## BaLa2CaS5 (I4/mcm)
r²SCAN results
unit cell volume: 962.3 Å³
number of atoms in the cell: 36
volume per atom: 26.73 Å³

## NaCrRhO4 (Imma)
PBE+U results
unit cell volume (28 atoms): 336.6 Å³

## WAl2 (I4/mmm)
r²SCAN results
unit cell volume (6 atoms): 90.99 Å³

## CaH2O2 (P-3m1)
PET-OMat-S+D3(BJ) (machine-learned potential) results
unit cell volume (5 atoms): 52.87 Å³

## Mg2Pd4Sn3 (C2/m)
GGA-PBEsol results
unit cell volume: 326.5 Å³
number of atoms in the cell: 18
volume per atom: 18.14 Å³

## Hf2Zr2TiSi4 (P41212)
r²SCAN results
unit cell volume (36 atoms): 627.5 Å³

## ordered In0.5Ga0.5 (Pm-3m)
DFT-LDA results
unit cell volume (2 atoms): 43.11 Å³

## LuGaO3 (P63cm)
r²SCAN0 results
unit cell volume: 349.5 Å³
number of atoms in the cell: 30

## rock-salt InAs (Fm-3m)
PET-MAD-S 1.6 (machine-learned potential) results
unit cell volume: 183.9 Å³
number of formula units Z: 4

## HgZnSeTe (R3m)
AM05 results
unit cell volume (hexagonal axes, 12 atoms): 343.9 Å³
volume per atom: 28.65 Å³

## HgTi3N2 (P63/mmc)
r²SCAN results
unit cell volume: 151.3 Å³
number of formula units Z: 2

## TaAsSe (P4/nmm)
MACE-MPA-0 (machine-learned potential) results
unit cell volume: 108.9 Å³
number of atoms in the cell: 6

## SnO2 (C2221)
r²SCAN results
unit cell volume: 545.9 Å³
number of formula units Z: 8

## Ni2Au (Fd-3m)
r²SCAN results
unit cell volume: 302.9 Å³
number of atoms in the cell: 24
volume per atom: 12.62 Å³

## MgGeSe3 (Pm)
r²SCAN+rVV10 results
unit cell volume: 124.5 Å³
number of formula units Z: 1

## Bi4CdS7 (Cm)
r²SCAN+rVV10 results
unit cell volume: 599.5 Å³
number of formula units Z: 2